DFT results

At the DFT-PBEsol level, HfV2 [I4/mmm] shows a DOS within ~0.2 eV of E_F of 1.235 states/eV per atom, a mean Fermi velocity ⟨v_F⟩ of 2.869 10⁵ m/s, an intraband plasma frequency ω_p (isotropic average) of 4.679 eV, an in-plane Drude plasma frequency of 4.965 eV, an unscreened plasma frequency along c of 4.048 eV and a (ρλ)_avg over directions of 7.711 10⁻¹⁶ Ω m².
At the DFT-PBEsol level, Cu2Al3 [P-3m1] shows a DOS within ~0.2 eV of E_F of 0.258 states/eV per atom.
According to DFT (LDA), ordered TiS0.5Se0.5Te [#156] has a DOS within ~0.2 eV of E_F of 0.860 states/eV per atom.
According to DFT (LDA), the (100) surface of NbRhNi [Amm2] (13.5 Å film) has a DOS within ~0.2 eV of E_F of 0.717 states/eV per atom.
According to rVV10, PtReSe2Te2 [#164] has a DOS within ~0.2 eV of E_F of 0.502 states/eV per atom, a spin polarization around the Fermi energy of 57.88 %, a Hill shear modulus of 25.62 GPa, an E_VRH of 65.72 GPa, an elastic tensor component C11 of 122.2 GPa and an elastic tensor component C12 of 45.53 GPa.
According to DFT-PBEsol, NiPtCoFe [#160] has a DOS within ~0.2 eV of E_F of 1.208 states/eV per atom, a mean Fermi velocity ⟨v_F⟩ of 2.609 10⁵ m/s, a spin polarization around the Fermi energy of -69.41 % and a highest spin moment of any atom of 2.692 μB.
According to optB86b-vdW, ScZrZn [P4/nmm] (on the lattice of ScZrAl) has a DOS within ~0.2 eV of E_F of 1.216 states/eV per atom.
According to r²SCAN+SOC, ordered TiPtNiIn0.5Al0.5 [#115] (at a pressure of 9 GPa) has a DOS within ~0.2 eV of E_F of 0.741 states/eV per atom.
At the SCAN+rVV10 level, PbSnSr2Si [#6] shows a DOS within ~0.2 eV of E_F of 0.373 states/eV per atom.
At the SG4 level, Ni3Si4 [C2/m] (+2.4% biaxial strain in the (010) plane) (remark: doubtful: the k-mesh, or the interpolation on it, may be too coarse) shows a DOS within ~0.2 eV of E_F of 0.325 states/eV per atom.
According to TPSS, Pd4ZrMg3 [#123] has a DOS within ~0.2 eV of E_F of 0.549 states/eV per atom.